With r²SCAN, we obtain for RhAuZn$_{2}$ (P4/mmm) an intrinsic resistivity at 300 K of 7 micro-ohm cm.
Calculations on Zr3GaN (Cmcm) with r²SCAN yield an intrinsic resistivity at 300 K of 33 micro-ohm cm.
With r²SCAN, we obtain for La$_{2}$Rh$_{2}$Sb (Immm) an intrinsic resistivity at 300 K of 66 micro-ohm cm.
Calculations on Ni$_{6}$BSn$_{2}$ (Fm$\bar{3}$m) with GGA-PBEsol yield an intrinsic resistivity at 300 K of 16 micro-ohm cm.
Calculations on TaNiGa (I4mm) with r²SCAN yield an intrinsic resistivity at 300 K of 16 micro-ohm cm.
Calculations on NbTa$_{2}$Mo$_{3}$ (Amm2) (lattice fixed to that of NbW$_{2}$Mo$_{3}$) with r²SCAN yield an intrinsic resistivity at 300 K of 6 micro-ohm cm.
With r²SCAN, we obtain for YNi$_{3}$Ga$_{2}$ (Cmmm) an intrinsic resistivity at 300 K of 17 micro-ohm cm.
With r²SCAN, we obtain for Zr$_{6}$Ni$_{16}$Si$_{7}$ (Fm$\bar{3}$m) an intrinsic resistivity at 300 K of 71 micro-ohm cm.